DFT results

[r2SCAN+rVV10] amorphous Al-Ba-B-O-N (cation ratio Al:Ba:B = 77:15:8, N/(N+O) = 0.35) (remark: a learned potential made the glass): average bond length d_avg = 2.057 Å, ΔE_form = -2.461 eV per atom